Simulation summary

At the SCAN+rVV10 level, cubic BaNbO3 (+0.5% biaxial strain in the (111) plane) shows a DOS within ~0.2 eV of EF of 0.251 states/eV per atom, an elastic strain energy of 0.593 meV atom⁻¹ and a mean in-plane stress (negative in compression) of 1.592 GPa.

According to vdW-DF-C09, IBrCl2 [P-1] (remark: without LO-TO splitting) has a highest phonon wavenumber at q = 0 (without LO–TO splitting) of 289 cm-1.

According to r²SCAN, Zn3Al2S6 [R3] has a Zn c-axis RMS displacement at 298 K of 0.111 Å, a 298 K rms displacement ⟨u_⊥c²⟩^(1/2) of zinc atoms of 0.106 Å, an Al c-axis RMS displacement at 298 K of 0.093 Å, a 298 K rms displacement ⟨u_⊥c²⟩^(1/2) of aluminum atoms of 0.096 Å, a S c-axis RMS displacement at 298 K of 0.097 Å and a 298 K rms displacement ⟨u_⊥c²⟩^(1/2) of sulfur atoms of 0.098 Å.

At the r²SCAN level, Fe2Rh [Cmmm] shows an unscreened plasma energy of the conduction electrons of 4.76 eV, a lowest principal unscreened plasma frequency of 4.69 eV, a total solar absorptance of an opaque surface of 40 %, a visible light transmission (VLT) through a 10 nm film of 17 %, a bandwidth of hyperbolic dispersion of 0.00 eV and an average interband ε₂ between 800 and 2500 nm of 39.